Task: estimate the EAM (force field) result for hexagonal WMoNi₆ (space group P6̄m2).
Answer: volume of the conventional unit cell 94.46 Å³ and number of formula units Z 1

Task: estimate the DFT-r2SCAN result for Sr4Zn4Ge19 (space group I-43m).
Answer: volume of the conventional unit cell 1195 Å³ and number of formula units Z 2

Task: estimate the PW91 result for CoPdGe2 (space group Pmn21).
Answer: volume of the conventional unit cell (8 atoms) 120.1 Å³

Task: estimate the PET-MAD-S 1.6 (machine-learned potential) result for hexagonal MgBa₆Sc (space group P6̄m2).
Answer: volume of the conventional unit cell 392.6 Å³ and number of atoms in the cell 8

Task: estimate the r2SCAN+rVV10 result for rhombohedral La₄AuCl₃ (space group R3̄m).
Answer: volume of the conventional unit cell (hexagonal axes, Z = 3) 629.8 Å³

Q: What does DFT-PBEsol give for tetragonal Fe₅RhPt₂ (space group I4/mmm)?
A: The volume of the conventional unit cell is 203.8 Å³ and the number of formula units Z is 2.

Task: estimate the DFT-PBEsol result for orthorhombic ordered In₀.₅Ga₀.₅As (space group Imma).
Answer: volume of the conventional unit cell (32 atoms) 663.2 Å³ and volume per atom 20.73 Å³

Task: estimate the DFT-PBEsol result for Y3Pt2Ag3 (space group P-62m).
Answer: volume of the conventional unit cell (8 atoms) 168.8 Å³